BeGeAs2 (R3m) was studied in PBE, where its unit cell volume (hexagonal axes) equals 245.0 Å³ and its number of atoms in the cell equals 12.
Mg6Y6PdPtAg2Al2 (P-6) was studied in PBEsol, where its cell volume (Z = 1) equals 401.5 Å³ and its volume per atom equals 22.31 Å³.
Ta2W4Ga7B (C2) was studied in PBEsol, where its volume of the unit cell equals 412.6 Å³ and its number of formula units Z equals 2.
silicon hexaboride (R-3m) was studied in r²SCAN, where its unit-cell volume (hexagonal axes) equals 388.5 Å³ and its number of formula units Z equals 6.
Y4Ti3GeO14 (R-3m) was studied in r²SCAN, where its unit-cell volume (hexagonal axes, Z = 3) equals 761.6 Å³.
rock salt magnesium selenide was studied in r2SCAN+rVV10, where its cell volume equals 162.3 Å³ and its number of formula units Z equals 4.
Within r²SCAN, La2SnO (P4/nmm) is found to have a unit cell volume (8 atoms) of 213.3 Å³.
Within r²SCAN, CaYZn2Ga2 (P-3m1) is found to have a cell volume V of 125.2 Å³ and a number of formula units Z of 1.
Within r²SCAN, Sr2ZrSnO6 (C2/m) is found to have a unit cell volume (20 atoms) of 271.9 Å³.
Ti3AuIn2 (P4/mmm) was studied in PET-OMat-S (machine-learned potential), where its conventional cell volume equals 111.0 Å³ and its number of formula units Z equals 1.
CsAuS (Cmcm) was studied in PBEsol+D3(BJ), where its volume of the conventional unit cell (12 atoms) equals 356.5 Å³.
Fe2Rh8Zn2SnPb3 (I4/mmm) was studied in MACE-MPA-0 (machine-learned potential), where its conventional cell volume equals 510.2 Å³ and its number of formula units Z equals 2.